CsBaSb (space group Pnma) was studied in Boltzmann equation in r2SCAN, where its off-diagonal share of the lattice thermal conductivity at 300 K from r2SCAN Boltzmann transport equals 9.00 %, its anisotropy factor κ_lat(max)/κ_lat(min) at T = 300 K from the BTE with the r2SCAN meta-GGA equals 1.71, its lowest directional κL at 300 K (r2SCAN, phonon BTE) equals 0.63 W/m·K, its average phonon broadening relative to mode frequency at 300 K from the BTE with the r2SCAN functional equals 2.10 % and its mean phonon thermal conductivity at 300 K calculated with the r2SCAN functional equals 0.84 W/m·K. Mg2ZnSeS2 (space group Cmc2_1) was studied in Boltzmann equation in r2SCAN+rVV10, where its off-diagonal share of the lattice thermal conductivity at 300 K from r2SCAN Boltzmann transport equals 1.35 %, its anisotropy factor κ_lat(max)/κ_lat(min) at T = 300 K from the BTE with the r2SCAN meta-GGA equals 1.23, its lowest directional κL at 300 K (r2SCAN, phonon BTE) equals 10.15 W/m·K, its average phonon broadening relative to mode frequency at 300 K from the BTE with the r2SCAN functional equals 1.02 % and its average lattice thermal conductivity at 300 K from the Boltzmann transport equation with r2SCAN equals 11.11 W/m·K. CdAlSbTe (space group R3m) was studied in Boltzmann equation in r2SCAN, where its off-diagonal share of the lattice thermal conductivity at 300 K from r2SCAN Boltzmann transport equals 0.55 %, its anisotropy factor κ_lat(max)/κ_lat(min) at T = 300 K from the BTE with the r2SCAN meta-GGA equals 1.39, its lowest directional κL at 300 K (r2SCAN, phonon BTE) equals 7.01 W/m·K, its average phonon broadening relative to mode frequency at 300 K from the BTE with the r2SCAN functional equals 0.86 % and its average lattice thermal conductivity at 300 K from the Boltzmann transport equation with r2SCAN equals 8.84 W/m·K. Na2ZnSiO4 (space group Pc) was studied in Boltzmann equation in r2SCAN, where its off-diagonal share of the lattice thermal conductivity at 300 K from r2SCAN Boltzmann transport equals 6.81 %, its anisotropy factor κ_lat(max)/κ_lat(min) at T = 300 K from the BTE with the r2SCAN meta-GGA equals 1.56, its lowest directional κL at 300 K (r2SCAN, phonon BTE) equals 4.21 W/m·K, its average phonon broadening relative to mode frequency at 300 K from the BTE with the r2SCAN functional equals 2.56 % and its mean phonon thermal conductivity at 300 K calculated with the r2SCAN functional equals 5.28 W/m·K. alpha-PtO2 (space group P6_3mc) was studied in Boltzmann equation in r2SCAN+rVV10, where its off-diagonal share of the lattice thermal conductivity at 300 K from r2SCAN Boltzmann transport equals 0.03 %, its anisotropy factor κ_lat(max)/κ_lat(min) at T = 300 K from the BTE with the r2SCAN meta-GGA equals 83.29, its lowest directional κL at 300 K (r2SCAN, phonon BTE) equals 5.32 W/m·K, its average phonon broadening relative to mode frequency at 300 K from the BTE with the r2SCAN functional equals 0.17 %, its average lattice thermal conductivity at 300 K from the Boltzmann transport equation with r2SCAN equals 297.20 W/m·K and its average lattice thermal conductivity at 300 K for a grain size of 20 nm (r2SCAN+rVV10) equals 20.8 W/m·K. Within Boltzmann equation in r2SCAN, Na2BaGeO4 (space group I-42m) is found to have an off-diagonal share of the lattice thermal conductivity at 300 K from r2SCAN Boltzmann transport of 13.80 %, a κph anisotropy (most conductive over least conductive direction) at T = 300 K in r2SCAN of 1.38, a κ_lat along the lowest-conductivity axis (T = 300 K, r²SCAN) of 1.96 W/m·K, a mean relative phonon linewidth at 300 K (r2SCAN) of 3.8 % and an average lattice thermal conductivity at 300 K from the Boltzmann transport equation with r2SCAN of 2.45 W/m·K. Cd2TeSe (space group R3m) was studied in Boltzmann equation in r2SCAN+rVV10, where its off-diagonal share of the lattice thermal conductivity at 300 K from r2SCAN Boltzmann transport equals 2.00 %, its anisotropy factor κ_lat(max)/κ_lat(min) at T = 300 K from the BTE with the r2SCAN meta-GGA equals 1.02, its lowest directional κL at 300 K (r2SCAN, phonon BTE) equals 3.49 W/m·K, its average phonon broadening relative to mode frequency at 300 K from the BTE with the r2SCAN functional equals 3.20 % and its average lattice thermal conductivity at 300 K from the Boltzmann transport equation with r2SCAN equals 3.53 W/m·K. In the lab, C (diamond, Fd-3m) shows a thermal conductivity of 2000 W/(m K). C (space group Immm) was studied in Boltzmann equation in r2SCAN+rVV10, where its off-diagonal share of the lattice thermal conductivity at 300 K from r2SCAN Boltzmann transport equals 0.20 %, its average phonon broadening relative to mode frequency at 300 K from the BTE with the r2SCAN functional equals 0.13 % and its average lattice thermal conductivity at 300 K (r2SCAN+rVV10) equals 87.5 W/m·K. Within Boltzmann equation in r2SCAN, Sr2OTe (space group P4/nmm) is found to have an off-diagonal share of the lattice thermal conductivity at 300 K from r2SCAN Boltzmann transport of 3.63 %, an anisotropy factor κ_lat(max)/κ_lat(min) at T = 300 K from the BTE with the r2SCAN meta-GGA of 1.47, a lowest directional κL at 300 K (r2SCAN, phonon BTE) of 3.01 W/m·K, an average phonon broadening relative to mode frequency at 300 K from the BTE with the r2SCAN functional of 2.11 % and a mean phonon thermal conductivity at 300 K calculated with the r2SCAN functional of 3.96 W/m·K. NiVO4 (space group C2/m) was studied in Boltzmann equation in r2SCAN, where its off-diagonal share of the lattice thermal conductivity at 300 K from r2SCAN Boltzmann transport equals 6.30 % and its mean relative phonon linewidth at 300 K (r2SCAN) equals 2.7 %. Na6SrBr8 (space group Fm-3m) was studied in Boltzmann equation in r2SCAN, where its off-diagonal share of the lattice thermal conductivity at 300 K from r2SCAN Boltzmann transport equals 17.70 %, its anisotropy factor κ_lat(max)/κ_lat(min) at T = 300 K from the BTE with the r2SCAN meta-GGA equals 1.00, its lowest directional κL at 300 K (r2SCAN, phonon BTE) equals 0.97 W/m·K, its average phonon broadening relative to mode frequency at 300 K from the BTE with the r2SCAN functional equals 7.78 %, its average lattice thermal conductivity at 300 K from the Boltzmann transport equation with r2SCAN equals 0.97 W/m·K and its r²SCAN κl,avg at T = 300 K and grain size d = 20 nm equals 0.571 W/m·K. Within Boltzmann equation in r2SCAN+rVV10, In3AsSe3 (space group Cm) is found to have an off-diagonal share of the lattice thermal conductivity at 300 K from r2SCAN Boltzmann transport of 2.99 %, an anisotropy factor κ_lat(max)/κ_lat(min) at T = 300 K from the BTE with the r2SCAN meta-GGA of 2.35, a lowest directional κL at 300 K (r2SCAN, phonon BTE) of 1.47 W/m·K, an average phonon broadening relative to mode frequency at 300 K from the BTE with the r2SCAN functional of 1.90 % and an average lattice thermal conductivity at 300 K from the Boltzmann transport equation with r2SCAN of 2.32 W/m·K. Within Boltzmann equation in r2SCAN, Ra3Ga3N5 (space group C2/c) is found to have an off-diagonal share of the lattice thermal conductivity at 300 K from r2SCAN Boltzmann transport of 23.19 % and a mean relative phonon linewidth at 300 K (r2SCAN) of 2.2 %. B20 RuGe (space group P2_13) was studied in Boltzmann equation in r2SCAN, where its off-diagonal share of the lattice thermal conductivity at 300 K from r2SCAN Boltzmann transport equals 1.71 %, its anisotropy factor κ_lat(max)/κ_lat(min) at T = 300 K from the BTE with the r2SCAN meta-GGA equals 1.00, its lowest directional κL at 300 K (r2SCAN, phonon BTE) equals 8.95 W/m·K, its average phonon broadening relative to mode frequency at 300 K from the BTE with the r2SCAN functional equals 0.71 % and its mean phonon thermal conductivity at 300 K calculated with the r2SCAN functional equals 9 W/m·K. Experimentally, GaAs0.5P0.5 (alloy, F-43m) has a thermal conductivity of 0.14 W/(cm K) (polycrystal, 273 K, Te-, Se- or Si-doped, n = 2-4e18 cm-3). CuPt-ordered GaAs0.5P0.5 (space group R3m) was studied in Boltzmann equation in r2SCAN, where its off-diagonal share of the lattice thermal conductivity at 300 K from r2SCAN Boltzmann transport equals 0.22 %, its anisotropy factor κ_lat(max)/κ_lat(min) at T = 300 K from the BTE with the r2SCAN meta-GGA equals 1.10, its lowest directional κL at 300 K (r2SCAN, phonon BTE) equals 39.36 W/m·K, its average phonon broadening relative to mode frequency at 300 K from the BTE with the r2SCAN functional equals 0.56 % and its mean phonon thermal conductivity at 300 K calculated with the r2SCAN functional equals 42.0 W/m·K. Within Boltzmann equation in r2SCAN, LaRh3O6 (space group Pnma) is found to have an off-diagonal share of the lattice thermal conductivity at 300 K from r2SCAN Boltzmann transport of 6.12 % and a mean relative phonon linewidth at 300 K (r2SCAN) of 0.7 %.